Computed values

[rev-vdW-DF2] molybdenum rhenium selenide (MoReSe₄) in P6̄m2: conventional cell volume = 121.3 Å³, number of formula units Z = 1
[LDA] Cu-Al compound Cu₃Al in I4/mmm: conventional cell volume (Z = 2) = 92.41 Å³
[r2SCAN+rVV10] AsTeF in P2₁: conventional cell volume (Z = 6) = 414.0 Å³, volume per atom = 23.00 Å³
[OFR2] Fe-Ga compound Fe₈Ga in I4/mmm: conventional cell volume (Z = 2) = 204.1 Å³